r²SCAN predicts that rhombohedral Ti3Fe2Os2Si (R-3m) has a magnetic moment of 0.00 μB per atom. EAM (force field) predicts that γ-TiAl (pressurized to 4 GPa) (remark: without LO-TO splitting) has a highest zone-center phonon of 439 cm⁻¹. r²SCAN predicts that orthorhombic KTlI2 (Cmm2) has a density of 3.92 g/cm³ and a cohesive energy of 2.55 eV/atom. MACE-MPA-0 (machine-learned potential) gives cubic CaC6 (Pm-3m) a lowest optical phonon at the zone centre (negative if imaginary) of -370.0 cm⁻¹. r²SCAN gives monoclinic Li2Mn3Cl2F8 (Cm) a largest atomic moment of 4.00 μB, a magnetisation of 0.00 T and a lead of parallel spins over the best other order of -47 meV per magnetic atom. GGA-PBEsol predicts that cubic KPb2 (Fd-3m) has a theoretical band gap of 0.00 eV. r2SCAN, harmonic predicts that tetragonal LiMgIn2 (I4/mmm) has a lowest optical phonon at Γ (negative if imaginary) by r2SCAN of 86 cm⁻¹, a highest phonon at Γ without the LO shift by r2SCAN of 276 cm⁻¹, a lowest phonon among the waves that double the cell (negative if imaginary) by r2SCAN of 58 cm⁻¹, a most imaginary phonon (negative, or 0 if there is none) by r2SCAN of 0 cm⁻¹, a top of the phonon spectrum by r2SCAN of 282 cm⁻¹ and a mean phonon frequency by r2SCAN of 150 cm⁻¹. r²SCAN gives orthorhombic LiBF4 (Pmn21) a theoretical least direct gap of 10.11 eV. GGA-PBEsol predicts that tetragonal LaCo2B2 (I4/mmm) (uniaxial [001] strain of +3%) has a density of states within about 0.2 eV of the Fermi level of 0.450 states/eV per atom, a Drude plasma energy (mean over directions) of 3.868 eV, a Drude plasma energy (in the basal plane) of 3.619 eV, a Drude plasma energy (along c) of 4.321 eV, a resistivity times mean free path, ρλ (mean over directions) of 13.66 10⁻¹⁶ Ω m² and a resistivity times mean free path, ρλ (in the basal plane) of 15.25 10⁻¹⁶ Ω m². r²SCAN gives cubic Th3CdC (Pm-3m) a width of the hyperbolic range of photon energy of 0.00 eV, a chroma C* of 1, a lightness L* of 83, a redness a* of -1, a yellowness b* of 0.00 and a least plasma energy over polarisations of 4.38 eV. r2SCAN+rVV10 predicts that tetragonal MgAl2Se4 (I-4) has a formation energy of -1.15 eV per atom. VASP (PBEsol) gives ZnTe, doped with 10^18.02 cm⁻³ Na, grown at 550 °C with anion share 1 a log10 of the holes per cm³ of 18.32 and an acceptor level of 0.0447 eV. Experimentally, HgGa2S4 (I-4) has a density of 4.95 g/cm³ (direct experimental density, not x-ray). r²SCAN predicts that defect chalcopyrite HgGa2S4 (I-4) has a density of 4.85 g/cm³ and an energy above competing phases of -30 meV/atom. r2SCAN+rVV10 gives trigonal SnNb2O6 (P-31m) a formation energy of -2.53 eV per atom. When AgBr (Fm-3m) at ambient pressure is measured, the Young's modulus is 25.3 GPa. When AgBr (NaCl type, Fm-3m) at ambient pressure is measured, the C11 is 56.1 GPa (single crystal, 300 K) and the Poisson's ratio is 0.397 (polycrystal, Voigt average from single-crystal elastic constants). When AgBr (cubic, Fm-3m) at ambient pressure is measured, the C12 is 32.8 GPa (single crystal, 298 K). When AgBr (rock salt, Fm-3m) at ambient pressure is measured, the C44 is 7.28 GPa (single crystal). When AgBr (rocksalt, Fm-3m) at ambient pressure is measured, the shear modulus is 9 GPa. PET-OMAD-S (machine-learned potential) gives rock-salt AgBr (Fm-3m) (at 8 GPa) a shear modulus (Hill average) of 10.45 GPa, a Young's modulus (Hill average) of 30.16 GPa, an elastic constant C11 of 145.8 GPa, an elastic constant C12 of 58.34 GPa, an elastic constant C44 of 1.53 GPa and a Poisson's ratio (Hill average) of 0.443. DFT-LDA gives chalcopyrite CuGaTe2 (I-42d) a volume of 26.7 Å³ per atom. PBEsol, Reuss's bound at 300 K gives orthorhombic ThIr (Pnma) a Reuss bulk modulus at 300 K by PBEsol of 134 GPa. HSE gives MgGaSiN3 (Cc) a magnetic moment of 0.00 μB per atom. r2SCAN+U, scaled to measurement predicts that orthorhombic SrMgF4 (Cmc21) has an energy of Mn²⁺'s emission from r2SCAN+U of 1.95 eV. MS2 predicts that tetragonal BaPd2PAs (P4mm) has a theoretical band gap of 0.00 eV. r2SCAN+rVV10 predicts that orthorhombic La2NiBi4 (Amm2) (non-spin-polarized) has a volume of 28.7 Å³ per atom. GLLB-SC gives trigonal Hg2Zn2S3Se (P3m1) a hole mass (harmonic mean over directions) of 0.260 m_e. GGA-PBEsol gives CaCrS4 (I41/amd) an elastic constant C11 of 64.48 GPa, an elastic constant C12 of 8.83 GPa, an elastic constant C13 of 24.26 GPa, an elastic constant C33 of 92.50 GPa and an elastic constant C44 of 10.36 GPa. GGA-PBE predicts that monoclinic GdB3O6 (C2/c) has a density of 4.67 g/cm³, an energy above competing phases of -4 meV/atom and a cohesive energy of 6.84 eV/atom.